Simulation summary

DFT-r2SCAN predicts that Sc₃Ag₂ (P4/mmm) has a mean Bader charge on scandium atoms of 1.15 e and a mean Bader charge on silver atoms of -1.62 e.

r²SCAN+rVV10 predicts that CsScTe₂ (R-3m) has an elastic constant C11 of 58.4 GPa, an elastic constant C12 of 17.0 GPa, an elastic constant C13 of 21.5 GPa, an elastic constant C33 of 68.2 GPa, an elastic constant C44 of 23.0 GPa and an elastic constant C14 of 9.5 GPa.

DFT-r2SCAN predicts that NbMnCo₄ (F-43m) has an ε_2^inter(0.5 eV) of 84, an ε_2^inter(0.75 eV) of 69, an ε_2^inter(1 eV) of 55, an ε_2^inter(1.25 eV) of 43, an ε_2^inter(1.5 eV) of 32 and an ε_2^inter(2 eV) of 26.

DFT-r2SCAN gives the (0001) surface plane of Y₉In₃N₂ (P-3m1) (terminated by Y₃In over N, Y₃In and N) an out-of-plane displacement of outer yttrium atoms (positive away from the slab centre) of 0.04 Å and an out-of-plane displacement of outer indium atoms (positive away from the slab centre) of -0.09 Å.

DFT-r2SCAN predicts that the (0 0 1) surface plane of Th₃B₂C₃ (P2/m) has a surface energy of 1.19 J/m^2.

DFT-HSE06 predicts that electrons in the conduction band of Dy₂NiAs₂ (P6₃/mmc) has a thermoelectric power at 900 K and a carrier density of 1e+18 cm⁻³ of -25 μV/K, a thermoelectric power at 900 K and a carrier density of 1e+19 cm⁻³ of -25 μV/K, a thermoelectric power at 900 K and a carrier density of 1e+20 cm⁻³ of -27 μV/K and a thermoelectric power at 900 K and a carrier density of 1e+21 cm⁻³ of -37 μV/K.

r²SCAN+U predicts that MnTe6O13 (R-3) has a critical temperature for antiferromagnetic order of 11 K, a mean-field transition temperature T_MF of 15 K, a Curie-Weiss temperature θ_CW of -15 K, a bandwidth of spin-wave excitations of 1.6 meV, a maximum magnon propagation speed of 1.0 km/s and a slowest magnon speed of 0.74 km/s.

DFT-r2SCAN gives BaIrGa₂ (Cmcm) an elastic constant C44 of 26.4 GPa, an elastic constant C55 of 52.5 GPa and an elastic constant C66 of 14.9 GPa.